ZnMn4MgSe6 in Amm2 was studied in r²SCAN (remark: another spin order may be lower), where its total spin moment equals 20.00 μB per formula unit.
Within r²SCAN, Al4Be2Mn in Cmcm is found to have a net magnetic moment of 1.5 μB per formula unit.